Simulation summary

When rhombohedral Sc4NiCu2Zn (R-3m, #166) is calculated with r²SCAN, the average net Bader charge per Sc atom is 1.48 e, the average net Bader charge per Ni atom is -1.77 e, the average net Bader charge per Cu atom is -1.43 e and the average net Bader charge per Zn atom is -1.28 e. When monoclinic Cs2Pu3S6 (C2/m, #12) is calculated with r²SCAN+rVV10, the average net Bader charge per Cs atom is 0.82 e, the average net Bader charge per Pu atom is 1.88 e and the average net Bader charge per S atom is -1.21 e. We ran r²SCAN on monoclinic Zn4B2O7 (C2, #5) and found that its average net Bader charge per Zn atom is 1.34 e, its average net Bader charge per B atom is 2.41 e and its average net Bader charge per O atom is -1.45 e. When trigonal Ac6CdGe2S14 (P3, #143) is calculated with r²SCAN+rVV10, the average net Bader charge per Cd atom is 0.91 e, the average net Bader charge per Ac atom is 2.10 e, the average net Bader charge per Ge atom is 1.44 e and the average net Bader charge per S atom is -1.17 e. We ran r²SCAN on tetragonal Ta4Nb3Rh (P4/mmm, #123) and found that its average net Bader charge per Ta atom is 0.23 e, its average net Bader charge per Nb atom is 0.13 e and its average net Bader charge per Rh atom is -1.32 e. When orthorhombic Ca2Au7 (Cmcm, #63) is calculated with r²SCAN, the average net Bader charge per Ca atom is 1.47 e and the average net Bader charge per Au atom is -0.42 e. When orthorhombic Na3La2(BO3)3 (Amm2, #38) is calculated with r²SCAN, the average net Bader charge per Na atom is 0.89 e, the average net Bader charge per La atom is 2.22 e, the average net Bader charge per B atom is 2.39 e and the average net Bader charge per O atom is -1.59 e. We ran r²SCAN on cubic Ca2AuAs (Fm-3m, #225) and found that its average net Bader charge per Ca atom is 1.41 e, its average net Bader charge per Au atom is -1.20 e and its average net Bader charge per As atom is -1.63 e. We ran r²SCAN+rVV10 on Tl2PdI2Cl2 (Pmm2) and found that its average net Bader charge per Tl atom is 0.69 e, its average net Bader charge per Pd atom is 0.38 e, its average net Bader charge per I atom is -0.30 e and its average net Bader charge per Cl atom is -0.59 e. When tetragonal Sr2Ag3Ga4Al (P-4m2, #115) is calculated with r²SCAN, the average net Bader charge per Sr atom is 1.39 e, the average net Bader charge per Ag atom is -0.71 e, the average net Bader charge per Ga atom is -0.38 e and the average net Bader charge per Al atom is 0.87 e. When monoclinic Ag3AuZn (C2/m, #12) is calculated with r²SCAN, the average net Bader charge per Ag atom is 0.02 e, the average net Bader charge per Au atom is -0.52 e and the average net Bader charge per Zn atom is 0.46 e. We ran r²SCAN on monoclinic Ba3InAl2O8 (C2/m, #12) and found that its average net Bader charge per Ba atom is 1.59 e, its average net Bader charge per In atom is 2.00 e, its average net Bader charge per Al atom is 2.54 e and its average net Bader charge per O atom is -1.48 e. When Ba2AlSn2F11 (P32) is calculated with r²SCAN, the average net Bader charge per Ba atom is 1.76 e, the average net Bader charge per Al atom is 2.63 e, the average net Bader charge per Sn atom is 1.58 e and the average net Bader charge per F atom is -0.85 e. We ran r²SCAN on monoclinic Sc3Rh2Ga4 (C2/m, #12) and found that its average net Bader charge per Sc atom is 1.55 e, its average net Bader charge per Rh atom is -1.47 e and its average net Bader charge per Ga atom is -0.43 e. We ran r²SCAN on orthorhombic Sr2In3 (Fdd2, #43) and found that its average net Bader charge per Sr atom is 1.32 e and its average net Bader charge per In atom is -0.88 e. We ran r²SCAN+rVV10 on monoclinic C2H4CdIN5 (P21/c, #14) and found that its average net Bader charge per Cd atom is 1.11 e, its average net Bader charge per C atom is 1.64 e, its average net Bader charge per N atom is -1.13 e, its average net Bader charge per H atom is 0.45 e and its average net Bader charge per I atom is -0.53 e. We ran r²SCAN on orthorhombic Y4MnSn8 (Pmm2, #25) and found that its average net Bader charge per Y atom is 1.58 e, its average net Bader charge per Mn atom is 0.07 e and its average net Bader charge per Sn atom is -0.80 e. We ran r²SCAN on monoclinic LaAu11Sn (C2/m, #12) and found that its average net Bader charge per La atom is 1.82 e, its average net Bader charge per Au atom is -0.24 e and its average net Bader charge per Sn atom is 0.85 e. We ran r²SCAN on La2Cu3ZnGa4 (P-4m2) and found that its average net Bader charge per La atom is 1.52 e, its average net Bader charge per Cu atom is -0.55 e, its average net Bader charge per Zn atom is -0.21 e and its average net Bader charge per Ga atom is -0.30 e. When monoclinic SrAs2O4 (C2/m, #12) is calculated with r²SCAN+rVV10, the average net Bader charge per Sr atom is 1.66 e, the average net Bader charge per As atom is 1.74 e and the average net Bader charge per O atom is -1.28 e. When orthorhombic K2ZnTe2 (Ibam, #72) is calculated with r²SCAN+rVV10, the average net Bader charge per K atom is 0.80 e, the average net Bader charge per Zn atom is 0.54 e and the average net Bader charge per Te atom is -1.07 e. When triclinic C11H12N2O2 (P-1, #2) is calculated with r²SCAN+rVV10, the average net Bader charge per C atom is 0.18 e, the average net Bader charge per H atom is 0.06 e, the average net Bader charge per O atom is -0.98 e and the average net Bader charge per N atom is -0.36 e. We ran r²SCAN on tetragonal Ti3Mn4Al (P4/mmm, #123) and found that its average net Bader charge per Ti atom is 1.05 e, its average net Bader charge per Mn atom is -0.88 e and its average net Bader charge per Al atom is 0.38 e. We ran r²SCAN+rVV10 on K2PbI4 (Cmmm) and found that its average net Bader charge per K atom is 0.83 e, its average net Bader charge per Pb atom is 1.02 e and its average net Bader charge per I atom is -0.67 e. We ran r²SCAN on orthorhombic Ga2AlN3 (Imm2, #44) and found that its average net Bader charge per Ga atom is 1.63 e, its average net Bader charge per Al atom is 2.48 e and its average net Bader charge per N atom is -1.92 e. We ran r²SCAN+U on orthorhombic SrFe2AmO6 (Pmn21, #31) and found that its average net Bader charge per Sr atom is 1.62 e, its average net Bader charge per Fe atom is 1.89 e, its average net Bader charge per Am atom is 2.32 e and its average net Bader charge per O atom is -1.28 e. We ran r²SCAN on monoclinic Ta10W (C2/m, #12) and found that its average net Bader charge per Ta atom is 0.10 e and its average net Bader charge per W atom is -0.96 e. We ran r²SCAN on triclinic Ta2Nb6W (P-1, #2) and found that its average net Bader charge per Ta atom is -0.14 e, its average net Bader charge per Nb atom is 0.18 e and its average net Bader charge per W atom is -0.81 e. We ran r²SCAN on monoclinic Tl5Zr2F13 (C2/m, #12) and found that its average net Bader charge per Tl atom is 0.89 e, its average net Bader charge per Zr atom is 2.87 e and its average net Bader charge per F atom is -0.79 e. When Al4As2O9 (Pbam) is calculated with r²SCAN, the average net Bader charge per Al atom is 2.59 e, the average net Bader charge per As atom is 1.84 e and the average net Bader charge per O atom is -1.56 e. We ran r²SCAN on MnGa2S4 (I-4) and found that its average net Bader charge per Mn atom is 1.24 e, its average net Bader charge per Ga atom is 1.32 e and its average net Bader charge per S atom is -0.97 e. We ran r²SCAN+rVV10 on NaHgSb (P63mc) and found that its average net Bader charge per Na atom is 0.84 e, its average net Bader charge per Hg atom is -0.37 e and its average net Bader charge per Sb atom is -0.47 e.